First-principles data

According to optB86b-vdW, ZrPd2Zn (P63/mmc) has a unit cell volume (8 atoms) of 135.5 Å³.
At the PET-OMat-S (machine-learned potential) level, fluorite-type CoSi$_2$ shows a unit cell volume (Z = 4) of 153.7 Å³.
According to r2SCAN+U, manganese iron titanium oxide (MnFe$_2$TiO$_6$) (R3) has a unit-cell volume (hexagonal axes) of 314.4 Å³ and a number of formula units Z of 3.
According to SevenNet-l3i5 (machine-learned potential), VCo3 (Pm-3m) has a volume of the conventional unit cell (Z = 1) of 43.45 Å³.